At the DFT-r2SCAN level, amorphous Ni67Zr33 (remark: a learned potential made the glass; some cells are partly ordered) shows a Kubo–Greenwood ρdc at 300 K of 162 μΩ·cm.

According to DFT-r2SCAN, amorphous Cu₄₂Hf₅₈ (remark: a learned potential made the glass) has a Kubo–Greenwood ρdc at 300 K of 187 μΩ·cm.